Calculated properties

Ca2SnPBr3 in P4/mmm was studied in r2SCAN, where its cell volume V equals 207.1 Å³, its number of formula units Z equals 1 and its volume per atom equals 29.59 Å³.
Within r2SCANh, CaMg7Ga16Si8As32 in I-42m is found to have a cell volume V (Z = 2) of 2967 Å³.
Na6CSe in P-6m2 was studied in PBE, where its cell volume V equals 187.0 Å³ and its number of atoms in the cell equals 8.
Within Stillinger-Weber (force field), CdZn2S3 in Cc is found to have a cell volume V (Z = 4) of 512.7 Å³.
Within r2SCAN, W2Se in C2/m is found to have a cell volume V of 436.7 Å³, a number of atoms in the cell of 24 and a volume per atom of 18.20 Å³.
ZnBe3O4 in Pmn21 was studied in r2SCAN, where its cell volume V (16 atoms) equals 126.6 Å³.
Ir7Si in Fm-3m was studied in r2SCAN, where its cell volume V equals 447.7 Å³, its number of formula units Z equals 4 and its volume per atom equals 13.99 Å³.
CaAg2In in Fm-3m was studied in r2SCAN, where its cell volume V (Z = 4) equals 344.5 Å³ and its volume per atom equals 21.53 Å³.